Calculated properties

CrFe5 (space group Cmmm) by r2SCAN meta-GGA -> hull distance 68 meV per atom, cohesive energy 4.40 eV per atom, Fermi-level density of states 0.54 per eV per atom, bare Sommerfeld coefficient 7.68 mJ/(mol K²), density ρ 7.79 g/cc
IrRhAl2 (space group Fm-3m) by PBEsol+DMFT -> Sommerfeld coefficient γ 3.360 mJ/(mol K²)
IrRhIn2 (space group P4/mmm) by PBEsol+DMFT -> Sommerfeld coefficient γ 4.332 mJ/(mol K²)
Mn4Sb3Te (space group P-6m2) by r2SCAN meta-GGA -> hull distance 49 meV per atom, cohesive energy 3.13 eV per atom, Fermi-level density of states 0.37 per eV per atom, bare Sommerfeld coefficient 6.88 mJ/(mol K²), density ρ 6.56 g/cc, DFT+SOC formation energy -0.277 eV per atom
NbMoO5 (space group P4/nmm) by PBEsol+DMFT -> Sommerfeld coefficient γ 9.723 mJ/(mol K²)
Sc3MoHf3N8 (space group R-3m) by PBEsol+DMFT -> Sommerfeld coefficient γ 16.20 mJ/(mol K²)
Ag(O2)F (space group C2221) by r2SCAN meta-GGA -> entropy of lattice vibrations at 50 K 24.0 J/(mol K), entropy of lattice vibrations at 100 K 55.2 J/(mol K), entropy of lattice vibrations at 200 K 103.6 J/(mol K), entropy of lattice vibrations at 298 K 136.8 J/(mol K), entropy of lattice vibrations at 600 K 200.0 J/(mol K), entropy of lattice vibrations at 1000 K 248.4 J/(mol K)
FeSiP3O11 (space group R-3c) by r2SCAN+U -> entropy of lattice vibrations at 50 K 13 J/(mol K), entropy of lattice vibrations at 100 K 53 J/(mol K), entropy of lattice vibrations at 200 K 146 J/(mol K), entropy of lattice vibrations at 298 K 230 J/(mol K), entropy of lattice vibrations at 600 K 435 J/(mol K), entropy of lattice vibrations at 1000 K 616 J/(mol K)
MgCdTe2 (space group Pm) by r2SCAN+rVV10 -> entropy of lattice vibrations at 50 K 35.6 J/(mol K), entropy of lattice vibrations at 100 K 77.2 J/(mol K), entropy of lattice vibrations at 200 K 134.8 J/(mol K), entropy of lattice vibrations at 298 K 172.4 J/(mol K), entropy of lattice vibrations at 600 K 240.4 J/(mol K), entropy of lattice vibrations at 1000 K 291.2 J/(mol K)
AgAl4 (space group R-3m) by r2SCAN meta-GGA -> hull distance 10 meV per atom, cohesive energy 3.45 eV per atom, Fermi-level density of states 0.30 per eV per atom, bare Sommerfeld coefficient 3.60 mJ/(mol K²), density ρ 4.43 g/cc
Nb14WGa (space group P4/mmm) by r2SCAN meta-GGA -> hull distance 36 meV per atom, cohesive energy 6.34 eV per atom, Fermi-level density of states 1.14 per eV per atom, bare Sommerfeld coefficient 43.2 mJ/(mol K²), density ρ 9.11 g/cc, DFT+SOC formation energy -0.039 eV per atom
hexagonal chromium heminitride (Cr2N), -0.8% uniaxial strain along [0001] by PBEsol+DMFT -> Sommerfeld coefficient γ 12.183 mJ/(mol K²)
Co2ZnSn (space group Fm-3m), +1.6% biaxial strain in the (110) plane by PBEsol+DMFT -> Sommerfeld coefficient γ 14.680 mJ/(mol K²)
Cs3SbSe3 (space group P213) by r2SCAN+rVV10 -> entropy of lattice vibrations at 50 K 100.1 J/(mol K), entropy of lattice vibrations at 100 K 191.8 J/(mol K), entropy of lattice vibrations at 200 K 302.4 J/(mol K), entropy of lattice vibrations at 298 K 370.3 J/(mol K), entropy of lattice vibrations at 600 K 490.7 J/(mol K), entropy of lattice vibrations at 1000 K 579.6 J/(mol K)
Co4Ga (space group I4/m), -2.4% biaxial strain in the (001) plane by PBEsol+DMFT -> Sommerfeld coefficient γ 51.05 mJ/(mol K²)
Sc2CoIn (space group P4/mmm), (110)-oriented surface, 4.5 Å film by PBEsol+DMFT -> Sommerfeld coefficient γ 8.140 mJ/(mol K²)
Zr2AsTe (space group P63/mmc) by r2SCAN meta-GGA -> hull distance 0.0 meV per atom, cohesive energy 5.32 eV per atom, Fermi-level density of states 0.42 per eV per atom, bare Sommerfeld coefficient 3.92 mJ/(mol K²), density ρ 7.03 g/cc, DFT+SOC formation energy -1.189 eV per atom
MnFeIr4Co2 (space group Pmmm), 1 + 1 superlattice by PBEsol+DMFT -> Sommerfeld coefficient γ 73.704 mJ/(mol K²)
CuNbO4 (space group P21/m) by PET-MAD, harmonic, at constant volume, on a structure that the potential relaxed and DFT didn't -> constant-volume heat capacity CV at 298 K (MLIP, harmonic approximation) 109.8 J/(mol K)
Ta2MoO6 (space group P-31m) by r2SCAN+U -> isochoric molar heat capacity at 50 K 24.3 J/(mol K), isochoric molar heat capacity at 100 K 64.8 J/(mol K), isochoric molar heat capacity at 200 K 132.3 J/(mol K), isochoric molar heat capacity at 298 K 170.1 J/(mol K), isochoric molar heat capacity at 600 K 207.9 J/(mol K), isochoric molar heat capacity at 1000 K 217.8 J/(mol K)
Zr3Se4 (space group Cmmm) by r2SCAN meta-GGA -> hull distance 89 meV per atom, cohesive energy 5.37 eV per atom, Fermi-level density of states 0.56 per eV per atom, bare Sommerfeld coefficient 9.24 mJ/(mol K²), density ρ 6.24 g/cc
VW2Pt8 (space group C2/m) by r2SCAN meta-GGA -> hull distance 60 meV per atom, cohesive energy 6.34 eV per atom, Fermi-level density of states 0.88 per eV per atom, bare Sommerfeld coefficient 22.9 mJ/(mol K²), density ρ 19.76 g/cc, DFT+SOC formation energy -0.317 eV per atom
BaGe4O9 (space group P321) by r2SCAN, harmonic, at constant volume -> harmonic vibrational heat capacity at 298 K calculated with r2SCAN 249 J/(mol K)
Hf6FeSn2 (space group P-62m) by r2SCAN meta-GGA -> hull distance 0.0 meV per atom, cohesive energy 5.80 eV per atom, Fermi-level density of states 0.73 per eV per atom, bare Sommerfeld coefficient 15.48 mJ/(mol K²), density ρ 12.18 g/cc, DFT+SOC formation energy -0.320 eV per atom